DFT results

crystal & space group & case & experimental value & functional & result \\
\hline
γ′-TaCo$_3$ & - & -1% [001] uniaxial strain & - & DFT-r2SCAN & mean density of states in a window of roughly ±0.2 eV centred on E$_F$ 0.685 states/eV per atom; average Fermi velocity 3.033 10⁵ m/s; orientationally averaged unscreened plasma frequency 4.433 eV; in-plane Drude plasma frequency 4.465 eV; free-carrier plasma energy in the c direction 4.369 eV; directionally averaged resistivity–mean free path product 10.78 10⁻¹⁶ Ω m² \\
Ca-Zn compound CaZn$_5$ & No. 191 & - & - & PBEsol+D3(BJ) & mean density of states in a window of roughly ±0.2 eV centred on E$_F$ 0.317 states/eV per atom \\
rock-salt CdTe & Fm-3m & - & - & DFT (LDA) & mean density of states in a window of roughly ±0.2 eV centred on E$_F$ 0.505 states/eV per atom; average Fermi velocity 5.517 10⁵ m/s \\
hafnium niobium boride (HfNbB$_2$) & No. 166 & in the unit cell of HfNbC$_2$ & - & DFT-r2SCAN & mean density of states in a window of roughly ±0.2 eV centred on E$_F$ 0.317 states/eV per atom; average Fermi velocity 7.513 10⁵ m/s; orientationally averaged unscreened plasma frequency 6.660 eV; in-plane Drude plasma frequency 6.697 eV; free-carrier plasma energy in the c direction 6.588 eV; directionally averaged resistivity–mean free path product 9.118 10⁻¹⁶ Ω m² \\
copper thallium telluride (CuTlTe$_2$) & No. 122 & - & - & DFT (LDA) & mean density of states in a window of roughly ±0.2 eV centred on E$_F$ 0.133 states/eV per atom \\
titanium phosphide & No. 194 & - & - & DFT-PBEsol & mean density of states in a window of roughly ±0.2 eV centred on E$_F$ 0.352 states/eV per atom \\
fcc niobium dihydride & - & -2.4% [001] uniaxial strain & - & RPBE & mean density of states in a window of roughly ±0.2 eV centred on E$_F$ 0.328 states/eV per atom; average Fermi velocity 5.455 10⁵ m/s; orientationally averaged unscreened plasma frequency 6.035 eV; in-plane Drude plasma frequency 6.192 eV; free-carrier plasma energy in the c direction 5.706 eV; directionally averaged resistivity–mean free path product 8.020 10⁻¹⁶ Ω m² \\
diyttrium carbide & No. 166 & +3% [0001] uniaxial strain & - & DFT-PBEsol & mean density of states in a window of roughly ±0.2 eV centred on E$_F$ 0.909 states/eV per atom; average Fermi velocity 2.439 10⁵ m/s; orientationally averaged unscreened plasma frequency 2.702 eV; in-plane Drude plasma frequency 3.088 eV; free-carrier plasma energy in the c direction 1.685 eV; directionally averaged resistivity–mean free path product 17.91 10⁻¹⁶ Ω m² \\
TiZr2N3 & P-3m1 & - & - & DFT-PBE & mean density of states in a window of roughly ±0.2 eV centred on E$_F$ 0.342 states/eV per atom \\
lanthanum monoselenide & No. 225 & in the unit cell of LaTe & - & DFT-PBEsol & mean density of states in a window of roughly ±0.2 eV centred on E$_F$ 0.795 states/eV per atom; average Fermi velocity 5.348 10⁵ m/s; orientationally averaged unscreened plasma frequency 4.629 eV; directionally averaged resistivity–mean free path product 13.29 10⁻¹⁶ Ω m² \\
Mg-La compound Mg$_2$La & No. 227 & - & - & DFT-r2SCAN & mean density of states in a window of roughly ±0.2 eV centred on E$_F$ 0.781 states/eV per atom \\
V & Im-3m & +0.5% biaxial strain in the (001) plane & unstrained V (Im-3m): plasma energy = 5.2 eV, plasma energy = 5.29 eV (from infrared Drude fit, optical) & DFT-r2SCAN & mean density of states in a window of roughly ±0.2 eV centred on E$_F$ 1.671 states/eV per atom; average Fermi velocity 4.116 10⁵ m/s; orientationally averaged unscreened plasma frequency 8.155 eV; in-plane Drude plasma frequency 8.127 eV; free-carrier plasma energy in the c direction 8.210 eV; directionally averaged resistivity–mean free path product 3.560 10⁻¹⁶ Ω m² \\